Calculated properties

| compound | space group | theory | result |
|---|---|---|---|
| Ca2MgIr4Sn3 | P-4m2 | r²SCAN | cell volume V (Z = 1) 208.9 Å³; volume per atom 20.89 Å³ |
| Pd3Nb2Te8 | Pbam | r²SCAN | cell volume V (Z = 2) 731.6 Å³ |
| PbGeP2 | I-42d | GGA-PBE | cell volume V (Z = 4) 398.9 Å³ |
| CuAu-ordered Ga2AsSb | P-4m2 | PET-MAD-S 1.6 (machine-learned potential) | cell volume V 103.1 Å³; number of formula units Z 1 |
| Ga3Al3N4Sb2 | P3m1 | rev-vdW-DF2 | cell volume V 188.7 Å³; number of formula units Z 1 |
| Sr2Rh2Si | C2/c | r²SCAN | cell volume V 452.8 Å³; number of formula units Z 4 |
| CaZn2O3 | Cmc2_1 | r²SCAN | cell volume V 319.4 Å³; number of atoms in the cell 24 |
| strontium metaphosphate (SrP2O6) | P2_1/c | r²SCAN | cell volume V (36 atoms) 511.9 Å³; volume per atom 14.22 Å³ |